DFT results

Q: What does r2SCAN+rVV10 give for Ba2CeUSe6 (space group P21/c)?
A: The electrons per atom (filled shells, Ba 5p) is 6.0, the band centre from the Fermi level (filled shells, Ba 5p) is -13.55 eV, the electrons per atom (filled shells, Ce 5d) is 1.9, the electrons per atom (filled shells, Ce 4f) is 1.3, the band centre from the Fermi level (filled shells, Ce 4f) is -0.32 eV and the electrons per atom (filled shells, U 6d) is 2.7.

Task: estimate the r2SCAN meta-GGA result for LaB2C2 (space group P4/mbm).
Answer: electrons per atom (filled shells, La 5d) 1.7, band centre from the Fermi level (filled shells, La 5d) -4.00 eV, electrons per atom (filled shells, La 4f) 0.2, band centre from the Fermi level (filled shells, La 4f) -2.59 eV, electrons per atom (filled shells, B 2p) 2.2 and electrons per atom (filled shells, C 2p) 3.3

Q: What does r2SCAN meta-GGA give for ZnGa6Al12 (space group R-3)?
A: The electrons per atom (filled shells, Zn 3d) is 9.9, the band centre from the Fermi level (filled shells, Zn 3d) is -8.26 eV, the electrons per atom (filled shells, Ga 4s) is 1.1, the band centre from the Fermi level (filled shells, Ga 4s) is -6.04 eV, the electrons per atom (filled shells, Ga 4p) is 2.0 and the band centre from the Fermi level (filled shells, Ga 4p) is -4.13 eV.

Task: estimate the r2SCAN meta-GGA result for NbPd9Zn2 (space group P4/mmm).
Answer: electrons per atom (filled shells, Nb 4d) 3.9, band centre from the Fermi level (filled shells, Nb 4d) -3.25 eV, electrons per atom (filled shells, Pd 4d) 9.3, band centre from the Fermi level (filled shells, Pd 4d) -2.80 eV, electrons per atom (filled shells, Zn 3d) 10 and band centre from the Fermi level (filled shells, Zn 3d) -6.87 eV

Task: estimate the r2SCAN meta-GGA result for Ti8SnBi2 (space group C2/m).
Answer: electrons per atom (filled shells, Bi 6s) 1.6, band centre from the Fermi level (filled shells, Bi 6s) -12.02 eV, electrons per atom (filled shells, Bi 6p) 3.8 and band centre from the Fermi level (filled shells, Bi 6p) -3.83 eV

Task: estimate the r2SCAN meta-GGA result for CeAl4C4 (space group I4/m).
Answer: electrons per atom (filled shells, Ce 5d) 1.9, electrons per atom (filled shells, Ce 4f) 1.1, band centre from the valence band top (filled shells, Ce 4f) -0.94 eV, electrons per atom (filled shells, Al 3p) 1.5, electrons per atom (filled shells, C 2p) 3.7 and band centre from the valence band top (filled shells, C 2p) -2.48 eV

Task: estimate the r2SCAN meta-GGA result for BaPd5Si2 (space group Immm).
Answer: electrons per atom (filled shells, Ba 5p) 6.0, band centre from the Fermi level (filled shells, Ba 5p) -13.54 eV, electrons per atom (filled shells, Pd 4d) 9.4, band centre from the Fermi level (filled shells, Pd 4d) -3.46 eV, electrons per atom (filled shells, Si 3p) 2.9 and band centre from the Fermi level (filled shells, Si 3p) -4.03 eV

Task: estimate the r2SCAN meta-GGA result for LaZr4N6 (space group Cmcm).
Answer: electrons per atom (filled shells, La 5d) 1.4, band centre from the Fermi level (filled shells, La 5d) -4.08 eV, electrons per atom (filled shells, La 4f) 0.2, band centre from the Fermi level (filled shells, La 4f) -3.24 eV, electrons per atom (filled shells, Zr 4d) 2.1 and band centre from the Fermi level (filled shells, Zr 4d) -4.55 eV

Task: estimate the r2SCAN meta-GGA result for MgPdCuGe (space group F-43m).
Answer: electrons per atom (filled shells, Ge 4p) 3.5 and band centre from the Fermi level (filled shells, Ge 4p) -3.85 eV

Task: estimate the r2SCAN meta-GGA result for Zr2ZnGa3 (space group R-3m).
Answer: electrons per atom (filled shells, Zr 4d) 3.2, band centre from the Fermi level (filled shells, Zr 4d) -1.74 eV, electrons per atom (filled shells, Zn 3d) 9.9, band centre from the Fermi level (filled shells, Zn 3d) -7.75 eV, electrons per atom (filled shells, Ga 4s) 1.0 and band centre from the Fermi level (filled shells, Ga 4s) -7.20 eV

Q: What does r2SCAN+rVV10 give for Y2OTe2 (space group C2/m)?
A: The electrons per atom (filled shells, Y 4d) is 1.7, the band centre from the valence band top (filled shells, Y 4d) is -3.48 eV, the electrons per atom (filled shells, O 2p) is 4.9, the band centre from the valence band top (filled shells, O 2p) is -4.55 eV, the electrons per atom (filled shells, Te 5s) is 1.7 and the band centre from the valence band top (filled shells, Te 5s) is -10.76 eV.

Task: estimate the r2SCAN+U result for Pb2Mn3(HPO4)2(PO4)2 (space group P21/c).
Answer: electrons per atom (filled shells, H 1s) 0.4, band centre from the valence band top (filled shells, H 1s) -9.15 eV, electrons per atom (filled shells, P 3p) 1.1, band centre from the valence band top (filled shells, P 3p) -6.20 eV, electrons per atom (filled shells, O 2p) 5.1 and band centre from the valence band top (filled shells, O 2p) -4.05 eV

Q: What does r2SCAN meta-GGA give for MgRhSn (space group F-43m)?
A: The electrons per atom (filled shells, Rh 4d) is 8.7, the band centre from the Fermi level (filled shells, Rh 4d) is -2.37 eV, the electrons per atom (filled shells, Sn 5s) is 1.5, the band centre from the Fermi level (filled shells, Sn 5s) is -7.69 eV, the electrons per atom (filled shells, Sn 5p) is 3.0 and the band centre from the Fermi level (filled shells, Sn 5p) is -3.03 eV.

Task: estimate the r2SCAN meta-GGA result for BaCoGa6 (space group P4/mmm).
Answer: electrons per atom (filled shells, Ba 5p) 5.9, band centre from the Fermi level (filled shells, Ba 5p) -13.42 eV, electrons per atom (filled shells, Co 3d) 7.8, band centre from the Fermi level (filled shells, Co 3d) -2.21 eV, electrons per atom (filled shells, Ga 4s) 1.1 and band centre from the Fermi level (filled shells, Ga 4s) -6.52 eV

Task: estimate the r2SCAN meta-GGA result for ThCuPO (space group P4/nmm).
Answer: electrons per atom (filled shells, Th 6d) 1.9, band centre from the Fermi level (filled shells, Th 6d) -5.06 eV, electrons per atom (filled shells, Th 5f) 0.7, band centre from the Fermi level (filled shells, Th 5f) -3.71 eV, electrons per atom (filled shells, Cu 3d) 9.7 and band centre from the Fermi level (filled shells, Cu 3d) -3.57 eV

Q: What does r2SCAN meta-GGA give for K3YAc2O6 (space group C2/m)?
A: The electrons per atom (filled shells, K 3p) is 6.0, the band centre from the valence band top (filled shells, K 3p) is -12.60 eV, the electrons per atom (filled shells, Y 4d) is 1.2, the band centre from the valence band top (filled shells, Y 4d) is -1.47 eV, the electrons per atom (filled shells, Ac 6d) is 1.2 and the band centre from the valence band top (filled shells, Ac 6d) is -1.55 eV.